DFT results

At the HSE06 hybrid DFT level, (H3O)2KAlF6 in #205 shows a calculated E_g of 9.35 eV.

According to r2SCAN meta-GGA, the a-In0.7La0.3O1.5/4H-SiC interface (remark: a learned potential made the glass) has a mass density of the insulator of 6.432 g cm⁻³ and an electronic dielectric constant of the gate insulator of 4.267.

At the r2SCAN with spin–orbit coupling level, TiPtSi in #62 (remark: The undoped crystal's own electrons and holes change the coefficient by 10 μV/K or more up to 10²¹ per cm³ at 300 K, up to 10²¹ at 600 K and up to 10²¹ at 900 K, and the second set's often at heavier doping and lower temperature too. Those values hang on the overlap, and on giving electrons and holes the same relaxation time. HSE06 gives these bands no gap) shows an intrinsic S_aa(300 K) of 64 uV/K, an intrinsic S_aa(600 K) of 49 uV/K, an intrinsic S_aa(900 K) of 28 uV/K, a Seebeck tensor component S_bb at 300 K without doping of 11 uV/K, a Seebeck tensor component S_bb at 600 K without doping of -2 uV/K and a Seebeck tensor component S_bb at 900 K without doping of 1 uV/K.

At the r2SCAN meta-GGA level, Zr2RhSi in #26 shows an average Bader volume of Zr of 14.6 Å³, an average Bader volume of Rh of 22.9 Å³ and an average Bader volume of Si of 21.2 Å³.

According to r2SCAN+rVV10 with HSE06 band edges, V_Ge in cubic cesium germanium bromide (remark: By its imaginary polar vibration the perfect crystal would distort at 0 K, and these numbers are for the undistorted form; Its formation energy is below zero at every Fermi level, so either the crystal takes up this defect in bulk, or a competing phase that would limit it isn't listed) has an acceptor ionization energy (0/-) of 0.00 eV, a (0/-) level's depth below the conduction band minimum of 0.87 eV, a (-/2-) level relative to the valence band maximum of 0.00 eV and a (-/2-) level's depth below the conduction band minimum of 0.87 eV.

According to r2SCAN+rVV10, MgHgTe2 in #15 has an energy above hull (E_hull) of 56 meV per atom, a cohesive energy (E_coh) of 2.43 eV per atom, a D_calc of 6.32 g cm⁻³ and a formation energy E_f calculated with spin–orbit coupling (SOC) of -0.536 eV per atom.

At the r2SCAN meta-GGA level, Zn4Ta2O9 in #165 shows an energy above hull (E_hull) of 31 meV per atom, a cohesive energy (E_coh) of 5.46 eV per atom, a D_calc of 7.77 g cm⁻³ and a formation energy E_f calculated with spin–orbit coupling (SOC) of -2.298 eV per atom.

According to DFT (PBEsol), Ag4Zn2Si2Se3S5 in #1 has a relative permittivity ε_r (electronic contribution, averaged over directions) of 7.337 and a n_∞ (orientational average) of 2.709.

At the r2SCAN with spin–orbit coupling level, (BBrCl2)(BCl3) in #6 shows a spin-splitting energy ΔE (VB) of 6 meV and a spin-splitting energy ΔE (CB) of 2 meV.

At the r2SCAN meta-GGA level, the 121Sb Mössbauer spectrum of Ca2Ni4Sb3As in P-4m2 shows an average Mössbauer isomer shift (IS) referenced to InSb of 1.50 mm/s.

At the r2SCAN meta-GGA level, Co2NiPtAl4 in #166 shows a magnetization M of 0.30 μB per atom.

According to r2SCAN meta-GGA, In4AlN2Sb3 in R3m (on the lattice of In4AlN2As3) (remark: without LO-TO splitting) has an ω_max(Γ) of 769 cm-1.

According to r2SCAN meta-GGA, NiIr3Ga4 in I4/mmm has an electric field gradient (EFG) V_zz at nickel nuclei of -0.96 ×10²¹ V/m², an EFG asymmetry (Ni) of 0.00, an absolute value of the nuclear quadrupole coupling constant of nickel of 3.76 MHz, a highest Ni NQR frequency of 1.88 MHz, an electric field gradient (EFG) V_zz at gallium nuclei of -2.43 ×10²¹ V/m² and an EFG asymmetry (Ga) of 0.81.

At the r2SCAN meta-GGA level, CuScSnS3 in #63 shows an electron effective mass m* of 0.66 m₀.

At the r2SCAN with HSE06 band edges level, Ca_Zr in Ca2ZrO4 in #55 (remark: further charges may be stable) shows a number of unpaired electrons in the -1 charge state of 1 and a number of unpaired electrons in the -2 charge state of 0.00.

At the r2SCAN+rVV10 level, Y2Ag2Te3Se in Cm shows a bulk modulus of 50 GPa.

At the HSE06 hybrid DFT level, K2CdTe2 in #72 shows a calculated E_g of 2.67 eV.

At the HSE06 with spin–orbit coupling level, conduction-band electrons in Rb2HgSnTe4 in #121 shows a maximum S²σ/τ at 300 K of 6.0 ×10¹⁰ W/(m K² s), a maximum S²σ/τ at 600 K of 18 ×10¹⁰ W/(m K² s) and a maximum S²σ/τ at 900 K of 26 ×10¹⁰ W/(m K² s).

According to r2SCAN meta-GGA, Sr2Pt3Au4 in Fmmm (remark: elastically unstable) has a C44 of 48.1 GPa, a C55 of -69.0 GPa and a C66 of 47.5 GPa.

According to r2SCAN+U, K2NiWO2(PO4)2 in P41212 has a P 3p orbital occupancy per atom of 1.0, an occupied P 3p band center relative to the valence band maximum of -5.08 eV, an O 2p orbital occupancy per atom of 5.0 and an occupied O 2p band center relative to the valence band maximum of -2.86 eV.

At the r2SCAN with HSE06 band edges level, N_O in Ca3MgO4 in #65 (site 4h at 0.26 0 0.5, in the growth that favours it most) (remark: further charges may be stable) shows an energy of formation for net charge +2 with the electron chemical potential at the VBM of -0.91 eV, an energy of formation for net charge 0 with the electron chemical potential at the VBM of 1.34 eV and an energy of formation for net charge -1 with the electron chemical potential at the VBM of 3.79 eV.

According to r2SCAN meta-GGA, Pd6CuAu in P4/mmm has a formation enthalpy of -0.06 eV per atom.

According to r2SCAN meta-GGA, NaCa3Sn8P8 in #166 has a D_calc of 4.60 g cm⁻³, a cohesive energy (E_coh) of 3.56 eV per atom and a density of states at the Fermi level of 0.086 per eV per atom.

According to HSE06 hybrid DFT, Pb2MnSnBr8 in #10 has a largest sphere-integrated Mn moment magnitude of 4.57 μ_B.